Calculated properties

[DFT-r2SCAN] Ni3O8 [R-3] (remark: not the ground state): density of states within about 0.4 eV of the Fermi energy = 0.282 states/eV per atom, spin polarisation near the Fermi level = 89.83 %, largest single-site spin moment (m_max) = 1.298 μB
[r2SCAN+rVV10] GdI2 [P63/mmc]: exfoliation energy per unit area = 14.3 meV Å⁻²